First-principles data

Mn2VAl [Fm-3m], (210) surface
functional: r²SCAN
E_vac − E_F: 4.03 eV